Q: What does PET-OMAD-S (machine-learned potential) give for hafnium niobium phosphide (HfNb3P2) [I4mm, #107]?
A: The unit-cell volume is 192.9 Å³ and the number of formula units Z is 2.

Q: What does DFT-PBEsol give for GeNb2GaSb2 [P-4m2, #115]?
A: The unit-cell volume (Z = 1) is 112.1 Å³.

Task: estimate the DFT-PBEsol result for ScGe2SbSe4S [Cm, #8].
Answer: unit-cell volume 425.8 Å³, number of formula units Z 2 and volume per atom 23.66 Å³

Q: What does DFT-r2SCAN give for Nb2Te [C2/m]?
A: The unit-cell volume (Z = 8) is 499.9 Å³ and the volume per atom is 20.83 Å³.

Q: What does r2SCAN+U give for Fe4Nb2O9 [Cc]?
A: The unit-cell volume (Z = 4) is 675.6 Å³ and the volume per atom is 11.26 Å³.

Task: estimate the DFT-PBEsol result for the Cr-Rh compound CrRh3 [I4/mmm, #139].
Answer: unit-cell volume 104.5 Å³, number of atoms in the cell 8 and volume per atom 13.06 Å³

Q: What does SevenNet-0 (machine-learned potential) give for WNbSi2 [Pmc21]?
A: The unit-cell volume is 120.3 Å³, the number of atoms in the cell is 8 and the volume per atom is 15.04 Å³.

Task: estimate the DFT-PBEsol result for EuCuAs [P4/nmm].
Answer: unit-cell volume 116.8 Å³ and number of atoms in the cell 6

Task: estimate the rVV10 result for platinum tin sulfide (PtSnS4) [C2/m, #12] (remark: doubtful: it relaxed to a cell whose proportions differ from the given one's by over 8%).
Answer: unit-cell volume (12 atoms) 259.2 Å³ and volume per atom 21.60 Å³

Task: estimate the r2SCAN+rVV10 result for cesium rubidium gallium oxide (CsRb2GaO3) [C2/m, #12].
Answer: unit-cell volume (28 atoms) 578.5 Å³

Task: estimate the HSEsol result for AgHg2GaSe2S2 [Cm].
Answer: unit-cell volume 392.0 Å³ and number of formula units Z 2

Task: estimate the DFT-HSE06 result for lithium magnesium sulfide (Li2MgS2) [Pmn21, #31].
Answer: unit-cell volume 186.2 Å³, number of formula units Z 2 and volume per atom 18.62 Å³